r²SCAN with HSE06 band edges gives a vacancy on the Li sublattice in Li8N2Se (space group I41md) (crystallographic site 4a located at 0, 0, 0.42) (remark: further charges may be stable) a no. of unpaired electrons for defect charge 0 of 1 and a no. of unpaired electrons for defect charge -1 of 0.00. r²SCAN+rVV10 with HSE06 band edges gives a vacancy on the Cd sublattice in silver cadmium indium selenide AgCd2InSe4 (space group I-42m) (remark: further charges may be stable) a no. of unpaired electrons for defect charge -1 of 1 and a no. of unpaired electrons for defect charge -2 of 0.00. r²SCAN with HSE06 band edges gives interstitial O in BaHf(PO4)2 (space group C2/m) (remark: further charges may be stable) a no. of unpaired electrons for defect charge +2 of 0.00, a no. of unpaired electrons for defect charge +1 of 1, a no. of unpaired electrons for defect charge 0 of 0.00 and a no. of unpaired electrons for defect charge -2 of 0.00. r²SCAN+rVV10 with HSE06 band edges predicts that Te on the Zn site in Zn5Te4S (space group Imm2) (crystallographic site 2a located at 0, 0, 0) has a no. of unpaired electrons for defect charge +1 of 1, a no. of unpaired electrons for defect charge 0 of 0.00, a no. of unpaired electrons for defect charge -1 of 1 and a no. of unpaired electrons for defect charge -2 of 0.00. r²SCAN with HSE06 band edges gives F incorporated on the O sublattice in palladium selenate (space group C2/c) (Wyck. 8f, x/a = 0.18, y/b = 0.08, z/c = 0.78) (remark: further charges may be stable) a no. of unpaired electrons for defect charge 0 of 1 and a no. of unpaired electrons for defect charge -1 of 0.00. r²SCAN+rVV10 with HSE06 band edges predicts that a Se interstitial in magnesium zinc selenide MgZnSe2 (space group R3m) has a no. of unpaired electrons for defect charge +2 of 0.00, a no. of unpaired electrons for defect charge +1 of 1 and a no. of unpaired electrons for defect charge 0 of 0.00. r²SCAN with HSE06 band edges gives Cr incorporated on the Sn sublattice in indium tin oxide In4Sn3O12 (space group P1) (crystallographic site 1a located at 0.4, 0.69, 0.86) a no. of unpaired electrons for defect charge +2 of 0.00, a no. of unpaired electrons for defect charge +1 of 1, a no. of unpaired electrons for defect charge 0 of 2 and a no. of unpaired electrons for defect charge -1 of 3. r²SCAN with HSE06 band edges gives a vacancy on the Mg sublattice in MgB9N (space group R-3m) (remark: further charges may be stable) a no. of unpaired electrons for defect charge -1 of 1 and a no. of unpaired electrons for defect charge -2 of 0.00. r²SCAN with HSE06 band edges gives Cl incorporated on the O sublattice in orthorhombic aluminum molybdate (crystallographic site 8d, x/a = 0.17, y/b = 0.14, z/c = 0.19) (remark: further charges may be stable) a no. of unpaired electrons for defect charge +1 of 0.00 and a no. of unpaired electrons for defect charge 0 of 1. r²SCAN with HSE06 band edges predicts that W on Ta's site in Ba2LaTaO6 (space group P21/c) (remark: further charges may be stable) has a no. of unpaired electrons for defect charge +1 of 0.00, a no. of unpaired electrons for defect charge 0 of 1, a no. of unpaired electrons for defect charge -1 of 2 and a no. of unpaired electrons for defect charge -2 of 3. r²SCAN+rVV10 with HSE06 band edges gives S on F's site in VOF3 (space group P21/c) (site 4e at 0.15 0.64 0.05) a no. of unpaired electrons for defect charge +3 of 2, a no. of unpaired electrons for defect charge +2 of 1, a no. of unpaired electrons for defect charge +1 of 0.00, a no. of unpaired electrons for defect charge 0 of 1 and a no. of unpaired electrons for defect charge -1 of 0.00. r²SCAN with HSE06 band edges predicts that Si incorporated on the vanadium sublattice in tetragonal zircon bismuth vanadate (remark: further charges may be stable) has a no. of unpaired electrons for defect charge 0 of 1 and a no. of unpaired electrons for defect charge -1 of 0.00. r²SCAN with HSE06 band edges predicts that Si on Ga's site in NaLaGa4S8 (space group Fddd) (site 32h at 0.12 0.26 0.75) (remark: further charges may be stable) has a no. of unpaired electrons for defect charge +1 of 0.00 and a no. of unpaired electrons for defect charge 0 of 1. r²SCAN with HSE06 band edges predicts that N incorporated on the O sublattice in NASICON-type SrZr4(PO4)6 (Wyck. 18f, x/a = 0.0, y/b = 0.18, z/c = 0.09) has a no. of unpaired electrons for defect charge +1 of 2, a no. of unpaired electrons for defect charge 0 of 1 and a no. of unpaired electrons for defect charge -1 of 0.00. r²SCAN with HSE06 band edges predicts that Cl incorporated on the S sublattice in lithium hexathiohypodiphosphate (space group P-3m1) (atomic position 6i: 0.23, 0.77, 0.24) has a no. of unpaired electrons for defect charge +1 of 0.00, a no. of unpaired electrons for defect charge 0 of 1 and a no. of unpaired electrons for defect charge -1 of 0.00. r²SCAN with HSE06 band edges predicts that interstitial O in LiZn(CO3)(OH) (space group Pmn21) has a no. of unpaired electrons for defect charge +1 of 1, a no. of unpaired electrons for defect charge 0 of 0.00, a no. of unpaired electrons for defect charge -1 of 1 and a no. of unpaired electrons for defect charge -2 of 0.00. r²SCAN with HSE06 band edges gives interstitial S in PtS (space group P42/mmc) a no. of unpaired electrons for defect charge +2 of 0.00, a no. of unpaired electrons for defect charge +1 of 1 and a no. of unpaired electrons for defect charge 0 of 0.00. r²SCAN with HSE06 band edges predicts that Mn on Mg's site in Mg3BN3 (space group P4/mmm) (site 1a at 0 0 0) (remark: further charges may be stable) has a no. of unpaired electrons for defect charge +1 of 4. r²SCAN with HSE06 band edges predicts that Hg vacancy in CuHg2AlS4 (space group I-4) (site 2c at 0 0.5 0.25) has a no. of unpaired electrons for defect charge 0 of 0.00, a no. of unpaired electrons for defect charge -1 of 1 and a no. of unpaired electrons for defect charge -2 of 0.00. r²SCAN with HSE06 band edges predicts that N incorporated on the O sublattice in magnesium metagermanate ilmenite (remark: further charges may be stable) has a no. of unpaired electrons for defect charge +3 of 0.00, a no. of unpaired electrons for defect charge +2 of 1, a no. of unpaired electrons for defect charge 0 of 1 and a no. of unpaired electrons for defect charge -1 of 0.00. r²SCAN+rVV10 with HSE06 band edges predicts that Te on the Zn site in zinc telluride (space group P63mc) (on the 2b lattice site, (x, y, z) = (1/3, 2/3, 0.75)) (remark: further charges may be stable) has a no. of unpaired electrons for defect charge +2 of 0.00, a no. of unpaired electrons for defect charge +1 of 1, a no. of unpaired electrons for defect charge 0 of 0.00 and a no. of unpaired electrons for defect charge -2 of 0.00. r²SCAN with HSE06 band edges gives an O interstitial in magnesium niobium oxide Mg4Nb2O9 (space group P-3c1) a no. of unpaired electrons for defect charge +3 of 1, a no. of unpaired electrons for defect charge +2 of 0.00, a no. of unpaired electrons for defect charge +1 of 1, a no. of unpaired electrons for defect charge 0 of 0.00 and a no. of unpaired electrons for defect charge -2 of 0.00. r²SCAN with HSE06 band edges gives Mn incorporated on the Na sublattice in potassium sodium sulfide KNaS (space group Pnma) (remark: further charges may be stable) a no. of unpaired electrons for defect charge +1 of 5 and a no. of unpaired electrons for defect charge 0 of 4. r²SCAN with HSE06 band edges predicts that Ca on the W site in barium calcium tungstate (space group I4/m) (remark: further charges may be stable) has a no. of unpaired electrons for defect charge -1 of 1, a no. of unpaired electrons for defect charge -2 of 0.00 and a no. of unpaired electrons for defect charge -4 of 0.00.